Within DFT-PBE, VMn (space group Pm-3m) is found to have a volume of the unit cell of 23.70 Å³, a number of atoms in the cell of 2 and a volume per atom of 11.85 Å³.
Hf2AlB (space group P6_3/mmc) was studied in DFT (r2SCAN), where its unit cell volume (Z = 2) equals 143.0 Å³.
Within DFT (r2SCAN), ZnSbF6 (space group R-3) is found to have a unit cell volume (hexagonal axes) of 346.3 Å³ and a number of atoms in the cell of 24.
NaMn2CuP2 (space group P4/nmm) was studied in DFT (r2SCAN), where its unit cell volume equals 198.8 Å³ and its number of atoms in the cell equals 12.
Within DFT-PBEsol, Nb3Mn2Ag (space group P4/mmm) is found to have a unit cell volume (Z = 1) of 90.50 Å³.
Within DFT (r2SCAN), low quartz (silica) is found to have a cell volume V (9 atoms) of 113.5 Å³ and a volume per atom of 12.61 Å³.
cadmium telluride (CdTe) was studied in DFT (r2SCAN), where its unit-cell volume (8 atoms) equals 282.1 Å³ and its volume per atom equals 35.26 Å³.
Hf3SnSi2Ge2O16 (space group Pmm2) was studied in MACE-MPA-0 (machine-learned potential), where its unit cell volume (Z = 1) equals 256.1 Å³ and its volume per atom equals 10.67 Å³.